First-principles data

When Au3Cd5 intermetallic in I4/mcm is calculated with r2SCAN meta-GGA, the bulk elastic modulus is 88 GPa.